When a-Si<sub>24.7</sub>Ca<sub>10.9</sub>B<sub>6.3</sub>O<sub>35.5</sub>N<sub>22.7</sub> is calculated with r2SCAN+rVV10 (remark: a learned potential made the glass), the harmonic heat capacity (100 K) is 0.258 J/(g K), the harmonic heat capacity (150 K) is 0.409 J/(g K), the harmonic heat capacity (200 K) is 0.536 J/(g K), the harmonic heat capacity (250 K) is 0.642 J/(g K), the harmonic heat capacity (300 K) is 0.730 J/(g K) and the harmonic heat capacity (400 K) is 0.862 J/(g K).